Simulation summary

Ni3B (P21/m) by r2SCAN → width of hyperbolic range 0.00 eV, mean interband ε2 from 800 to 2500 nm 44
Ni5Cu3Zn3 (P1) by r2SCAN → width of hyperbolic range 0.00 eV, mean interband ε2 from 800 to 2500 nm 40
PuAu2Zn3 (P6/mmm) by r2SCAN → width of hyperbolic range 0.00 eV, mean interband ε2 from 800 to 2500 nm 44
SrNi4Ge2 (I4/mcm) by r2SCAN → width of hyperbolic range 0.00 eV, mean interband ε2 from 800 to 2500 nm 32
LaNiPdGa (R3m) by r2SCAN → width of hyperbolic range 0.00 eV, mean interband ε2 from 800 to 2500 nm 27
SrCu6Si2 (P4/mmm) by r2SCAN → width of hyperbolic range 0.00 eV, mean interband ε2 from 800 to 2500 nm 35
TaNb3Mo8 (Immm) by r2SCAN → width of hyperbolic range 0.00 eV, mean interband ε2 from 800 to 2500 nm 40
Er2Pd2Pb (P4/mbm) by r2SCAN → width of hyperbolic range 0.00 eV, mean interband ε2 from 800 to 2500 nm 35
CaPdPt2 (R-3m) by r2SCAN → width of hyperbolic range 0.00 eV, mean interband ε2 from 800 to 2500 nm 44
Ni2BiTe (P-6m2) by r2SCAN → width of hyperbolic range 0.00 eV, mean interband ε2 from 800 to 2500 nm 55
AgAu2Cd4 (R-3m) by r2SCAN → width of hyperbolic range 0.00 eV, mean interband ε2 from 800 to 2500 nm 44
LaCu9Zn3 (C2/m) by r2SCAN → width of hyperbolic range 0.00 eV, mean interband ε2 from 800 to 2500 nm 56